- Hf2Sn in Pnma: r2SCAN meta-GGA energy above hull 28 meV/atom, cohesive energy 5.69 eV/atom, states at Fermi level 0.65 per eV per atom, unenhanced Sommerfeld coefficient 4.56 mJ/(mol K²), density 12.25 g/cm³, formation energy with spin-orbit coupling -0.357 eV/atom
- tetradymite-type Hf2PTe2 in R-3m: r2SCAN+rVV10 energy above hull 0.0 meV/atom, cohesive energy 5.56 eV/atom, states at Fermi level 0.29 per eV per atom, unenhanced Sommerfeld coefficient 3.40 mJ/(mol K²), density 8.64 g/cm³, formation energy with spin-orbit coupling -1.174 eV/atom
- MgRh4Zn8 in I4/mmm: r2SCAN meta-GGA energy above hull 67 meV/atom, cohesive energy 3.07 eV/atom, states at Fermi level 0.29 per eV per atom, unenhanced Sommerfeld coefficient 8.8 mJ/(mol K²), density 8.06 g/cm³
- MnNi12Zn3 in P4/mmm: r2SCAN meta-GGA energy above hull 19 meV/atom, cohesive energy 4.09 eV/atom, states at Fermi level 0.68 per eV per atom, unenhanced Sommerfeld coefficient 25.6 mJ/(mol K²), density 8.98 g/cm³
- UNi2B2C in I4/mmm: r2SCAN meta-GGA energy above hull 0.0 meV/atom, cohesive energy 6.23 eV/atom, states at Fermi level 0.79 per eV per atom, unenhanced Sommerfeld coefficient 11.22 mJ/(mol K²), density 10.01 g/cm³, formation energy with spin-orbit coupling -0.451 eV/atom
- Co2Sn5 in C2/c: r2SCAN meta-GGA energy above hull 179 meV/atom, cohesive energy 3.50 eV/atom, states at Fermi level 0.51 per eV per atom, unenhanced Sommerfeld coefficient 8.33 mJ/(mol K²), density 8.46 g/cm³, formation energy with spin-orbit coupling 0.181 eV/atom
- D023 zirconium trialuminide (ZrAl3): r2SCAN meta-GGA energy above hull 0.0 meV/atom, cohesive energy 4.64 eV/atom, states at Fermi level 0.24 per eV per atom, unenhanced Sommerfeld coefficient 2.28 mJ/(mol K²), density 4.15 g/cm³ [experiment: Sommerfeld coefficient = 2.7 mJ/(mol K²) (tetragonal), density = 4.098 g/cm³ (X-ray density)]
- La2RhZnIn in P21/m: r2SCAN meta-GGA energy above hull 51 meV/atom, cohesive energy 4.08 eV/atom, states at Fermi level 0.47 per eV per atom, unenhanced Sommerfeld coefficient 5.50 mJ/(mol K²), density 7.28 g/cm³
- BaCaAu5Si2 in P4/mmm: r2SCAN meta-GGA energy above hull 87 meV/atom, cohesive energy 3.93 eV/atom, states at Fermi level 0.28 per eV per atom, unenhanced Sommerfeld coefficient 6.03 mJ/(mol K²), density 9.28 g/cm³, formation energy with spin-orbit coupling -0.534 eV/atom
- LiPb2OsO6 in P21/c: r2SCAN meta-GGA energy above hull 0.0 meV/atom, cohesive energy 4.60 eV/atom, states at Fermi level 0.27 per eV per atom, unenhanced Sommerfeld coefficient 6.4 mJ/(mol K²), density 9.36 g/cm³, formation energy with spin-orbit coupling -1.301 eV/atom
- Pt2Cu5Ge in Pbam: r2SCAN meta-GGA energy above hull 15 meV/atom, cohesive energy 4.52 eV/atom, states at Fermi level 0.36 per eV per atom, unenhanced Sommerfeld coefficient 6.72 mJ/(mol K²), density 12.57 g/cm³, formation energy with spin-orbit coupling -0.173 eV/atom
- Tl2Ba4Cu2HgO10 in I4/mmm: r2SCAN meta-GGA energy above hull 0.0 meV/atom, cohesive energy 4.27 eV/atom, states at Fermi level 0.05 per eV per atom, unenhanced Sommerfeld coefficient 2.1 mJ/(mol K²), density 7.47 g/cm³, formation energy with spin-orbit coupling -1.690 eV/atom
- ScCu2Au8 in C2/m: r2SCAN meta-GGA energy above hull 28 meV/atom, cohesive energy 3.83 eV/atom, states at Fermi level 0.28 per eV per atom, unenhanced Sommerfeld coefficient 7.3 mJ/(mol K²), density 15.85 g/cm³, formation energy with spin-orbit coupling -0.273 eV/atom
- Ti2MoSn in P4/mmm: r2SCAN meta-GGA energy above hull 36 meV/atom, cohesive energy 4.90 eV/atom, states at Fermi level 0.56 per eV per atom, unenhanced Sommerfeld coefficient 5.28 mJ/(mol K²), density 7.47 g/cm³, formation energy with spin-orbit coupling -0.336 eV/atom
- La3Ga4Al2 in C2/m: r2SCAN meta-GGA energy above hull 2 meV/atom, cohesive energy 4.10 eV/atom, states at Fermi level 0.47 per eV per atom, unenhanced Sommerfeld coefficient 10.08 mJ/(mol K²), density 5.66 g/cm³
- Ca2RuB10 in Pbam: r2SCAN meta-GGA energy above hull 104 meV/atom, cohesive energy 5.94 eV/atom, states at Fermi level 0.22 per eV per atom, unenhanced Sommerfeld coefficient 6.6 mJ/(mol K²), density 3.51 g/cm³
- tetragonal Heusler Rh2FeSn: r2SCAN meta-GGA energy above hull 0.0 meV/atom, cohesive energy 5.09 eV/atom, states at Fermi level 0.26 per eV per atom, unenhanced Sommerfeld coefficient 2.44 mJ/(mol K²), density 10.57 g/cm³, formation energy with spin-orbit coupling -0.379 eV/atom
- Ag6ZnAl2 in C2/c: r2SCAN meta-GGA energy above hull 55 meV/atom, cohesive energy 2.88 eV/atom, states at Fermi level 0.22 per eV per atom, unenhanced Sommerfeld coefficient 4.68 mJ/(mol K²), density 8.60 g/cm³
- LiSn2Br6 in Pnnm: r2SCAN+rVV10 energy above hull 72 meV/atom, cohesive energy 2.89 eV/atom, states at Fermi level 0.32 per eV per atom, unenhanced Sommerfeld coefficient 6.75 mJ/(mol K²), density 4.36 g/cm³, formation energy with spin-orbit coupling -0.941 eV/atom
- Sc4Ge2O in I4/mmm: r2SCAN meta-GGA energy above hull 99 meV/atom, cohesive energy 5.34 eV/atom, states at Fermi level 0.40 per eV per atom, unenhanced Sommerfeld coefficient 6.65 mJ/(mol K²), density 4.46 g/cm³
- Ba2CuSnS5 in Cmc21: r2SCAN+rVV10 energy above hull 86 meV/atom, cohesive energy 4.35 eV/atom, states at Fermi level 0.31 per eV per atom, unenhanced Sommerfeld coefficient 6.48 mJ/(mol K²), density 4.55 g/cm³, formation energy with spin-orbit coupling -1.305 eV/atom
- La2AuZn16 in R3m: r2SCAN meta-GGA energy above hull 5 meV/atom, cohesive energy 2.15 eV/atom, states at Fermi level 0.28 per eV per atom, unenhanced Sommerfeld coefficient 12.3 mJ/(mol K²), density 8.08 g/cm³, formation energy with spin-orbit coupling -0.323 eV/atom
- Sc8CSe4S3 in R-3m: r2SCAN meta-GGA energy above hull 15 meV/atom, cohesive energy 5.53 eV/atom, states at Fermi level 0.38 per eV per atom, unenhanced Sommerfeld coefficient 14.2 mJ/(mol K²), density 4.42 g/cm³
- Mo2RhPt6 in C2/m: r2SCAN meta-GGA energy above hull 14 meV/atom, cohesive energy 5.93 eV/atom, states at Fermi level 0.75 per eV per atom, unenhanced Sommerfeld coefficient 15.84 mJ/(mol K²), density 18 g/cm³, formation energy with spin-orbit coupling -0.278 eV/atom
- BaFeGa3 in Pm-3m: r2SCAN meta-GGA energy above hull 126 meV/atom, cohesive energy 3.35 eV/atom, states at Fermi level 0.34 per eV per atom, unenhanced Sommerfeld coefficient 3.95 mJ/(mol K²), density 6.29 g/cm³
- NbW2Fe9 in R-3m: r2SCAN meta-GGA energy above hull 191 meV/atom, cohesive energy 5.19 eV/atom, states at Fermi level 0.87 per eV per atom, unenhanced Sommerfeld coefficient 24.5 mJ/(mol K²), density 10.29 g/cm³, formation energy with spin-orbit coupling 0.177 eV/atom
- Ni15Zn4Sn in P4/mmm: r2SCAN meta-GGA energy above hull 26 meV/atom, cohesive energy 4.05 eV/atom, states at Fermi level 0.65 per eV per atom, unenhanced Sommerfeld coefficient 30.8 mJ/(mol K²), density 9.23 g/cm³, formation energy with spin-orbit coupling -0.103 eV/atom
- Ba2UTaS6 in R-3m: r2SCAN+rVV10 energy above hull 62 meV/atom, cohesive energy 5.62 eV/atom, states at Fermi level 0.22 per eV per atom, unenhanced Sommerfeld coefficient 5.1 mJ/(mol K²), density 5.76 g/cm³, formation energy with spin-orbit coupling -1.898 eV/atom
- AgZnIn10S16 in P-4m2: r2SCAN meta-GGA energy above hull 11 meV/atom, cohesive energy 3.45 eV/atom, states at Fermi level 0.13 per eV per atom, unenhanced Sommerfeld coefficient 8.4 mJ/(mol K²), density 4.74 g/cm³
- Ba2PtGa in P21/m: r2SCAN meta-GGA energy above hull 50 meV/atom, cohesive energy 3.84 eV/atom, states at Fermi level 0.84 per eV per atom, unenhanced Sommerfeld coefficient 7.88 mJ/(mol K²), density 6.87 g/cm³, formation energy with spin-orbit coupling -0.670 eV/atom
- Ba3Ga4Al2 in C2/m: r2SCAN meta-GGA energy above hull 32 meV/atom, cohesive energy 3.20 eV/atom, states at Fermi level 0.47 per eV per atom, unenhanced Sommerfeld coefficient 10.08 mJ/(mol K²), density 4.86 g/cm³
- TaNb2W3 in P4/mmm: r2SCAN meta-GGA energy above hull 23 meV/atom, cohesive energy 7.51 eV/atom, states at Fermi level 0.66 per eV per atom, unenhanced Sommerfeld coefficient 9.30 mJ/(mol K²), density 15.12 g/cm³, formation energy with spin-orbit coupling -0.053 eV/atom